First-principles data

HSE predicts that F on the O site in Rh2O3(II)-type gallium oxide (site 4c at 0 0.95 0.25) has a transition level above valence band (+1/0) of 4.28 eV and a transition level below conduction band (+1/0) of 0.01 eV.
r²SCAN gives S on N's site next to interstitial H in wurtzite GaN (P63mc) a transition level above valence band (+2/0) of 1.59 eV.